- Pd5Sn (C2/m, no. 12): r2SCAN meta-GGA volume per atom 16 Å^3/atom
- AgGaTeS (Pna21), temperature: 300: Boltzmann equation in PET-MAD, on a structure that the potential relaxed and DFT didn't mean phonon thermal conductivity κph at 300 K from the Peierls-Boltzmann equation with a learned interatomic potential 0.82 W/(m K), highest principal lattice thermal conductivity at 300 K from the Peierls–Boltzmann equation with a machine-learned force field 1.00 W/(m K), MLIP-BTE phonon thermal conductivity at 300 K, minimised over all directions 0.73 W/(m K), ratio of maximum to minimum directional lattice thermal conductivity at 300 K from the Boltzmann transport equation with a machine learning interatomic potential 1.37, average isotopically pure lattice thermal conductivity at 300 K (BTE, machine-learning potential) 0.83 W/(m K), mean frequency-normalised phonon linewidth at 300 K from MLIP-based Boltzmann transport 3.51 %
- C8H16CuN8Ni (P-1): r2SCAN+rVV10 effective electron mass along a direction 13° from [010] 18 m₀, electron effective mass at 22° from the normal to the ab plane 40 m₀
- BaSrAl2 (Amm2, no. 38): r2SCAN meta-GGA Sr quadrupolar coupling constant CQ (absolute value) 11.9 MHz, highest Sr NQR frequency 1.99 MHz
- Ag3PSe4 (P2_12_12, no. 18): r2SCAN+rVV10 magnetic moment 0.0 μB per atom
- SrBiSbO6 (P-31c, no. 163): r2SCAN meta-GGA conduction-band Fröhlich electron–phonon coupling constant 2.02, binding energy of the electron polaron 109 meV, conduction-band polaron mass 0.72 m₀, hole polaron coupling constant (Froehlich alpha) 5.93, average longitudinal optical (LO) phonon energy 53 meV
- Sr3AsO (Cmcm, no. 63): r2SCAN+rVV10 main component Vzz of the EFG tensor at As 1.36 ×10²¹ V/m², As quadrupolar asymmetry parameter ηQ 0.47, As quadrupolar coupling constant CQ (absolute value) 10.2 MHz, highest As NQR frequency 5.29 MHz, main component Vzz of the EFG tensor at O 1.14 ×10²¹ V/m², O quadrupolar asymmetry parameter ηQ 0.36
- CuSnSb (I4mm): rVV10 (remark: without LO-TO splitting) highest phonon wavenumber at q = 0 (without LO–TO splitting) 114 cm⁻¹
- K2CaInSb2 (Ibam, no. 72): r2SCAN+rVV10 Ca quadrupolar coupling constant CQ (absolute value) 0.891 MHz, highest Ca NQR frequency 0.188 MHz, main component Vzz of the EFG tensor at In -3.55 ×10²¹ V/m², In quadrupolar asymmetry parameter ηQ 0.27, In quadrupolar coupling constant CQ (absolute value) 66.3 MHz, highest In NQR frequency 11.0 MHz
- Tl5S2Br (I4/mcm, no. 140): r2SCAN+rVV10 volume per atom 29 Å^3/atom
- C12H14N6O (Cc): r2SCAN+rVV10 2p-projected electron count per C site in the occupied bands 2.8, occupied C 2p band centre relative to the VBM -4.49 eV, 1s-projected electron count per H site in the occupied bands 0.7, occupied H 1s band centre relative to the VBM -5.80 eV, 2p-projected electron count per O site in the occupied bands 4.4, occupied O 2p band centre relative to the VBM -3.49 eV
- LiMgTi2TaC2O3 (P6_3mc, no. 186): r2SCAN meta-GGA shear modulus 91 GPa, elastic modulus 234 GPa
- Sr3P6O6N8 (P-3, no. 147), oxygen self-interstitial: r2SCAN with HSE06 band edges ZPL energy for electron capture by the -1 charge state 4.22 eV, dFC (electron capture, initial charge state -1) 1.23 eV, ⟨ħω⟩ (e⁻ capture, initial q = -1) 85 meV, lower bound to the Huang-Rhys S factor for electron capture at a centre in charge state -1 14.5, classical NMP barrier (e⁻ capture, initial charge state -1) 1.81 eV, PL peak position for radiative electron capture by the -1 charge state 2.99 eV
- CaCr4C4 (I4/m, no. 87): r2SCAN meta-GGA absorptive part ε2 of the interband dielectric function averaged from 800 to 2500 nm 31
- TlMn2S4 (P2/m): r2SCAN meta-GGA Λ50 at 300 K (phonon BTE, r2SCAN) 3.0 nm, four-phonon contribution to the total scattering rate of heat-carrying phonons at 300 K (BTE, r2SCAN) 16.7 %
- silicon aluminum scandium lanthanum oxynitride glass (Al/(Si+Al+Sc+La) = 0.32, Sc/(Si+Al+Sc+La) = 0.21, La/(Si+Al+Sc+La) = 0.08, N/(N+O) = 0.11): a learned potential mass density 3.246 g/cm³, total atom concentration 77.815 atoms/nm³, average cation coordination number 4.729